Calculated properties

r2SCAN predicts that Ca3Al2N4 (C2/c) has a unit cell volume of 477.0 Å³, a number of atoms in the cell of 36 and a volume per atom of 13.25 Å³. r²SCANh predicts that K2TeO3 (P-3) has a unit cell volume of 240.2 Å³ and a number of formula units Z of 2. r2SCAN predicts that Pt3Sc2Si5 (Ibam) has a unit cell volume (Z = 4) of 648.0 Å³. PBEsol predicts that Al2Be2Si2P5N (P1) has a unit cell volume of 189.4 Å³, a number of formula units Z of 1 and a volume per atom of 15.78 Å³. PBE predicts that Gd6S11 (C2) has a unit cell volume of 741.9 Å³ and a number of formula units Z of 2. CHGNet 0.3.0+D3(BJ) (machine-learned potential) predicts that ordered Sr0.5Ca0.5TiO3 (Cmcm) has a unit cell volume of 464.3 Å³ and a number of atoms in the cell of 40. PET-OMAD-S (machine-learned potential) predicts that Pd3Pt (P-6m2) has a unit cell volume of 58.66 Å³ and a number of atoms in the cell of 4. r2SCAN predicts that Zr4PtGa (P4/mcc) has a unit cell volume of 244.7 Å³, a number of formula units Z of 2 and a volume per atom of 20.39 Å³. rev-vdW-DF2 gives Bi2SSe2 (R3m) a unit cell volume (hexagonal axes) of 419.7 Å³, a number of atoms in the cell of 15 and a volume per atom of 27.98 Å³. MACE-MPA-0+D3(BJ) (machine-learned potential) predicts that AgC2N3 (Cmcm) (remark: doubtful: it relaxed to a cell whose proportions differ from the given one's by over 8%) has a unit cell volume (Z = 4) of 367.1 Å³. PET-MAD-S 1.6 (machine-learned potential) predicts that Cd3HgMgTe5 (Cm) has a unit cell volume (20 atoms) of 699.4 Å³. MACE-MPA-0 (machine-learned potential) gives Zn2HgSe3 (Imm2) a unit cell volume of 310.4 Å³ and a number of atoms in the cell of 12. LDA predicts that HgIn4P4Te (R3m) has a unit cell volume (hexagonal axes, Z = 3) of 793.6 Å³ and a volume per atom of 26.45 Å³. GFN1-xTB (tight binding) predicts that Ge-III has a unit cell volume of 268.6 Å³ and a number of atoms in the cell of 12. PBE+D3(BJ) predicts that AsScSeTe2 (R3m) has a unit cell volume (hexagonal axes) of 383.2 Å³ and a number of atoms in the cell of 15. r²SCAN+rVV10 gives KAlTe2 (I4/mcm) a unit cell volume of 507.2 Å³, a number of atoms in the cell of 16 and a volume per atom of 31.70 Å³.